According to PET-MAD, harmonic, on a structure that the potential relaxed and DFT didn't, NbWS5 [Pm] has an upper-to-lower edge frequency ratio of the lowest phonon band gap (machine-learning potential, 1 if no gap) of 1.17, a zero-point energy from a machine-learned potential of 47.6 meV per atom and a vibrational entropy at 298 K from a machine-learning potential of 172.9 J/(mol K).
According to PET-OMat, harmonic, on a structure that the potential relaxed and DFT didn't, Ru2WO6 [P321] has an upper-to-lower edge frequency ratio of the lowest phonon band gap (machine-learning potential, 1 if no gap) of 1.06, a zero-point energy from a machine-learned potential of 71.9 meV per atom and a vibrational entropy at 298 K from a machine-learning potential of 154.8 J/(mol K).